Calculated properties

With r2SCAN, we obtain for Sr2Ca2MgCdP4 [Cm] (uniaxially strained by +2% along [100], zero transverse strain) a strain-induced change in total energy of 2.694 meV/atom and a uniaxial tensile stress (negative in compression) of 1.813 GPa. With PBEsol, we obtain for BiSb3O8 [C2] (+1% biaxial strain in the (001) plane) a strain-induced change in total energy of 1.821 meV/atom and an average in-plane normal stress (+ tensile, − compressive) of 2.227 GPa. Calculations on Ge13C [I-4m2] ((001) plane strained biaxially by +2%) with HISS yield a strain-induced change in total energy of 8.608 meV/atom and an average in-plane normal stress (+ tensile, − compressive) of 3.230 GPa.